When Rb5Fe3O6 (I-42d) is calculated with PBE+U, the total magnetization is 3.00 μB per formula unit. We ran HSE06 on Cs2CuAgCrTe4 (Cm) (remark: another spin order may be lower) and found that its total magnetic moment is 2.69 μB per formula unit. We ran r2SCAN on ReRuP (Pnma) and found that its magnetic moment is 0.00 μB per formula unit. When MgB2N2 (R-3m) is calculated with r2SCAN, the net magnetic moment is 0.00 μB/formula unit. When Rb2CoO3 (C2/m) is calculated with r2SCAN, the magnetic moment per formula unit is 0.00 μB. When LaIr2O6 (P-31m) is calculated with r2SCAN (remark: other calculations of this phase find no net moment), the net magnetic moment is 3.00 μB/formula unit. We ran r2SCAN on Na2Mg11Ga6 (R-3m) and found that its total spin moment is 0.00 μB/formula unit. When Ta3VCrN5 (R3m) is calculated with r2SCAN (remark: another spin order may be lower), the magnetic moment is 4.29 μB/formula unit. When Ni4MnC2Si (I4/mcm) is calculated with PBE (remark: another spin order may be lower), the magnetic moment per formula unit is 3.11 μB. We ran r2SCAN on HfCo2 (Fd-3m) (remark: doubtful) and found that its net magnetic moment is 2.02 μB per formula unit. When HfVGaC (P-6m2) is calculated with PBE, the net moment is 0.00 μB/formula unit. We ran PBE on Ti2CoCu (P4/mmm) and found that its magnetic moment per formula unit is 0.45 μB. We ran r2SCAN+rVV10 on HgCdTe2 (P-4m2) and found that its net magnetic moment is 0.00 μB per formula unit. When Sr2Mn2OSe2F2 (I4/mmm) is calculated with r2SCAN, the net magnetic moment is 0.00 μB/formula unit. We ran r2SCAN+U+rVV10 on NiFeHfO5 (Pca21) and found that its total spin moment is 1.25 μB per formula unit. We ran r2SCAN+D3(BJ)-ATM on Ca2VI6 (P-31m) (remark: another spin order may be lower) and found that its total spin moment per formula unit is 3.00 μB. We ran HSE06 on K2SiP2 (Ibam) and found that its magnetic moment is 0.00 μB per formula unit. We ran HSE06 on Cu2CrI6 (R3) (remark: another spin order may be lower) and found that its magnetic moment is 2.88 μB/formula unit. When Hf4ZnC3 (R-3m) is calculated with PBE, the net magnetisation per formula unit is 0.00 Bohr magnetons. We ran vdW-DF3-opt2 on TiSCl (Pmmn) and found that its net magnetisation per formula unit is 0.00 Bohr magnetons. We ran SOGGA on RuNi5Cu2 (P-6m2) (remark: another spin order may be lower) and found that its total spin moment is 2.89 μB per formula unit. We ran PBEsol on CaNbB4 (P6/mmm) and found that its magnetic moment is 0.00 μB per formula unit. We ran r2SCAN+rVV10 on NaYZnSe3 (Cmcm) and found that its total spin moment per formula unit is 0.00 μB. When Li2MgHfO4 (Imm2) is calculated with r2SCAN, the total spin moment per formula unit is 0.00 μB. We ran r2SCAN+U on KV2O4 (Pnma) and found that its magnetic moment is 3.00 μB per formula unit. When Pd(BF4)F (P4/n) is calculated with r2SCAN, the net magnetic moment is 0.00 μB/formula unit. We ran r2SCAN on LiCoN (Pnma) and found that its net magnetic moment is 0.00 μB/formula unit. When H5IO3 (P21) is calculated with r2SCAN+D4, the total magnetization is 0.00 μB per formula unit. When Sc2Se (Pnma) is calculated with r2SCAN (remark: the magnetic order is undecided), the magnetic moment is 0.65 μB/formula unit. When Cd4ZnSe5 (I-4) is calculated with r2SCAN, the total magnetic moment per formula unit is 0.00 μB. When monoclinic SrCrO4 is calculated with r2SCAN, the magnetic moment is 0.00 μB/formula unit. We ran PBEsol on Cu2FeSiTe4 (Fmm2) and found that its total magnetic moment per formula unit is 0.00 μB.